Calculations on Ba2ZnReO6 (space group Fm-3m) with r²SCAN yield a nearest neighbours (Re–O) of 1.93 Å, a nearest neighbours (Zn–O) of 2.13 Å and a nearest neighbours (Ba–O) of 2.87 Å.

Calculations on CaLaRh (space group P3m1) with r2SCAN+rVV10 yield a nearest neighbours (La–Rh) of 2.74 Å and a nearest neighbours (Ca–Rh) of 2.91 Å.